[DFT (r2SCAN)] rock-salt NbN: volume of the conventional unit cell (Z = 4) = 85.83 Å³, volume per atom = 10.73 Å³
[hybrid DFT (HSE06)] spinel MgIn₂Se₄: volume of the conventional unit cell (Z = 8) = 1449 Å³
[PET-OMat-S (machine-learned potential)] Zn2Ge2Sb3P in C2: cell volume = 432.7 Å³, number of atoms in the cell = 16
[DFT (r2SCAN)] Mn₃RhN antiperovskite: conventional cell volume = 60.55 Å³, number of formula units Z = 1, volume per atom = 12.11 Å³
[DFT (r2SCAN)] Rb3ScSi2O7 in P63/mmc: unit cell volume (Z = 2) = 387.7 Å³
[r2SCAN+rVV10] La2IrSi3 in P6/mmm: unit cell volume = 258.5 Å³, number of atoms in the cell = 12, volume per atom = 21.54 Å³
[DFT (PBEsol)] Zn2GaAl3O8 in Cm: cell volume V = 281.8 Å³, number of atoms in the cell = 28, volume per atom = 10.06 Å³
[r2SCAN+rVV10] orthorhombic PbInTeI in Pmm2: unit cell volume (4 atoms) = 147.5 Å³, volume per atom = 36.88 Å³
[optB86b-vdW] hexagonal indium carbide (InC) in P6₃/mmc: cell volume = 65.47 Å³, number of formula units Z = 2
[PET-OMat-S (machine-learned potential)] hexagonal lutetium nickel gallium germanide (Lu₃NiGa₂Ge₃) in P6̄2m: unit cell volume (9 atoms) = 168.3 Å³
[SevenNet-l3i5 (machine-learned potential)] CoZrN2Cl in F222 (remark: doubtful): unit cell volume (20 atoms) = 305.0 Å³, volume per atom = 15.25 Å³
[r2SCAN+D3(BJ)] C6H2Cl2O4 in P21/c: unit cell volume = 340.0 Å³, number of formula units Z = 2
[hybrid DFT (HSE06)] triclinic strontium selenide (Sr₂Se₃) in P1̄: cell volume V = 150.5 Å³, number of atoms in the cell = 5
[DFT (r2SCAN)] MgIr2 in P63/mmc: conventional cell volume = 193.9 Å³, number of formula units Z = 4, volume per atom = 16.16 Å³
[DFT (r2SCAN)] orthorhombic yttrium molybdenum nitride (Y₂MoN₃) in Immm: volume of the conventional unit cell (12 atoms) = 162.8 Å³
[DFT (r2SCAN)] hexagonal Ca-Mn-Cu compound CaMn₃Cu₂ in P6/mmm: unit-cell volume (6 atoms) = 103.4 Å³
[DFT (PBEsol)] monoclinic cesium potassium sodium hydride (CsK₂Na₂H₅) in C2/m: unit cell volume = 422.4 Å³, number of formula units Z = 2, volume per atom = 21.12 Å³
[DFT (r2SCAN)] monoclinic scandium thallium indium selenide (Sc₂TlInSe₄) in P2/m: volume of the conventional unit cell (Z = 1) = 206.8 Å³
[DFT (r2SCAN)] orthorhombic barium platinum oxide (BaPtO₃) in Pnma: volume of the unit cell (20 atoms) = 309.8 Å³
[DFT (r2SCAN)] Cs4Ca3H10 in I4/mmm: unit cell volume = 717.4 Å³, number of formula units Z = 2
[hybrid DFT (HSE06)] K4Mg3ZnP4 in P-42m: unit cell volume = 292.3 Å³, number of atoms in the cell = 12
[DFT (r2SCAN)] Ir2RhNi in I-4m2: volume of the conventional unit cell = 105.7 Å³, number of formula units Z = 2
[PET-OMat-S (machine-learned potential)] orthorhombic Au-Ag compound Au₃Ag₄ in Immm: unit cell volume (14 atoms) = 249.4 Å³
[LAK] Pb2SSe in P4/mmm: unit cell volume = 118.9 Å³, number of formula units Z = 1
[r2SCAN+D3(BJ)] C2H6Cd in P21/c: volume of the unit cell (Z = 4) = 358.7 Å³
[PBE+D3] BaHgSe2 in Pmc21: volume of the unit cell = 492.3 Å³, number of formula units Z = 4, volume per atom = 30.77 Å³
[hybrid DFT (HSE06)] cubic Pd-V compound PdV in Pm3̄m: unit cell volume = 30.90 Å³, number of formula units Z = 1, volume per atom = 15.45 Å³
[DFT (PBEsol)] orthorhombic As₂Se₅ in Fdd2: unit cell volume (56 atoms) = 1643 Å³
[SCAN] CaAl2ZrO6 in R32: cell volume (hexagonal axes) = 293.1 Å³, number of formula units Z = 3, volume per atom = 9.771 Å³
[BEEF-vdW] tetragonal hafnium vanadium germanide (Hf₂VGe₂) in P4/mbm: volume of the conventional unit cell (Z = 2) = 174.2 Å³
[r2SCAN+rVV10] Cr2Ta2O11 in R-3m: unit-cell volume (hexagonal axes, 45 atoms) = 629.5 Å³
[r2SCAN+U] orthorhombic copper gallium oxide (Cu₂GaO₄) in Imma: cell volume V (28 atoms) = 283.6 Å³